DFT results

Formula	Symmetry	Functional	V0 (MLIP-relaxed structure) [A^3/atom]	Formation energy from a machine learning potential at its own optimized geometries [eV/atom]	Energy relative to competing phases from a machine-learning potential at its own optimized geometries [meV per atom]
SrSc2O4	P2/c	the learned potential PET-MAD, at its own relaxed structure and not DFT's	14.53	-3.607	59
AgAl3O5	P21/c	the learned potential PET-MAD, at its own relaxed structure and not DFT's	9.87	-2.761	43